1. LaZnSbO [P4/nmm], (102) surface, ending in ZnO over Sb: r²SCAN surface energy 0.6 J/m²
2. (110)-oriented C15 TaCr2 surface, no spin: r²SCAN+rVV10 surface energy 3.9 J/m²
3. (11-26)-oriented LaMg2Ni9 surface [R-3m, rhombohedral]: r²SCAN surface energy 1.7 J/m²
4. (01-12)-oriented HfNi3Cu2 surface [R3m, rhombohedral], no spin: r²SCAN surface energy 2.2 J/m²
5. (010)-oriented ordered ZrSe1.5S0.5 surface [Pm, monoclinic]: r²SCAN+rVV10 surface energy 0.8 J/m²
6. BaGeTeO6 [P-6c2], (0001) surface: r²SCAN+rVV10 surface energy 1.1 J/m²
7. (001)-oriented Ca2PdCu surface [P21/m, monoclinic], outermost layer Ca, subsurface Pd: r²SCAN surface energy 0.9 J/m²
8. (101)-oriented ordered ScRh2In0.5Al0.5 surface [P4/mmm, tetragonal], outermost layer a half-occupied layer of Sc, subsurface Rh: r²SCAN surface energy 2.1 J/m²
9. KZr2O3 [P63/mmc], (0001) surface: r²SCAN surface energy 0.1 J/m²
10. C4H10N2O10Zn [C2/c], (100) surface, ending in O over 2 H: r²SCAN+rVV10 surface energy 0.2 J/m²
11. MnTe6O13 [R-3], (3-1-24) surface: r²SCAN+U (remark: perhaps lowered by a distortion) surface energy 0.4 J/m²
12. CdBeS2 [Pna21], (320) surface: r²SCAN+rVV10 surface energy 0.6 J/m²
13. (210)-oriented perovskite caesium cadmium fluoride surface, outermost layer a half-occupied layer of CsF, subsurface CdF2: r²SCAN surface energy 0.6 J/m²
14. (102)-oriented chalcopyrite cadmium silicon diarsenide surface [I-42d, tetragonal]: r²SCAN surface energy 0.7 J/m²
15. (001)-oriented Li6Mn2ON2S surface [P-1, triclinic]: r²SCAN surface energy 0.6 J/m²
16. (10-1)-oriented Na3HoCl6 surface [P21/c, monoclinic], outermost layer Cl, subsurface Cl: r²SCAN+rVV10 surface energy 0.3 J/m²
17. (011)-oriented Ba2ScGaO5 surface [Imma, orthorhombic], outermost layer a half-occupied layer of Sc, subsurface O: r²SCAN surface energy 1.1 J/m²
18. (110)-oriented LuGG garnet surface: r²SCAN+rVV10 surface energy 2.3 J/m²
19. (001)-oriented trirutile WV2O6 surface, 12.9 Å film: BEEF-vdW (remark: doubtful: it includes the strain energy of another functional's geometry) surface energy 1.2 J/m²
20. La3CuO6 [P2/m], (012) surface, ending in O over O and LaO: r²SCAN surface energy 1.0 J/m²
21. (10-12)-oriented V2GeN surface [P63/mmc, hexagonal]: r²SCAN surface energy 1.7 J/m²
22. (001)-oriented HfZrCoAs surface [P21/m, monoclinic], 14.0 Å film: GGA-PBEsol surface energy 2.0 J/m²
23. cesium orthotitanate (Cs4TiO4) [P-1, triclinic], (101) slab: r²SCAN surface energy 0.2 J/m²
24. (01-11)-oriented NbVC surface [P3m1, trigonal]: r²SCAN surface energy 2.4 J/m²
25. CaNiO3 [R-3c], (11-20) surface, 10.6 Å film: DFT-LDA (remark: doubtful: it includes the strain energy of another functional's geometry) surface energy 1.3 J/m²
26. (110)-oriented ScInS3 surface [I41/amd, tetragonal]: r²SCAN+rVV10 surface energy 0.6 J/m²
27. (110)-oriented cubic double perovskite barium yttrium niobate surface: r²SCAN surface energy 1.4 J/m²
28. (0001)-oriented NbFe2AlC2 surface [P63/mmc, hexagonal], no spin: GGA-PBEsol surface energy 2.2 J/m²
29. nickel orthotitanate (Ni2TiO4) [Fd-3m, cubic], (110) slab, outermost layer a half-occupied layer of NiO2, subsurface NiTiO2: r²SCAN+U surface energy 1.7 J/m²
30. (11-20)-oriented Nb2Ru surface [P-3m1, trigonal], 6.7 Å film: vdW-DF2 (remark: doubtful: it includes the strain energy of another functional's geometry) surface energy 2.0 J/m²
31. (010)-oriented SrCuCo2F8 surface [Cmmm, orthorhombic], 10.8 Å film: GGA-PBEsol (remark: doubtful: the cell isn't fully relaxed) surface energy 0.3 J/m²
32. Ti5MnSb2 [I4/mcm], (110) surface: r²SCAN surface energy 1.2 J/m²